Simulation summary

compound  space group  theory  result
epsilon-Ag2V4O11  C2/m  DFT (PBE)  unit cell volume (34 atoms) 426.7 Å³; volume per atom 12.55 Å³
MgZnO2  Pmmn  rigid-ion Morse (force field)  volume of the conventional unit cell 74.30 Å³; number of atoms in the cell 8